double perovskite Pb<sub>2</sub>MgTeO<sub>6</sub> [Fm-3m, cubic] was studied in DFT-r2SCAN, where its electron DOS mass equals 0.50 mₑ, its minimum directional electron effective mass equals 0.50 mₑ, its electron effective mass in the heaviest direction equals 0.50 mₑ, its interband spacing to the next-higher band at the electron band edge equals 3.87 eV, its valence-band DOS effective mass equals 3.20 mₑ and its lowest hole effective mass in any crystal direction equals 1.09 mₑ.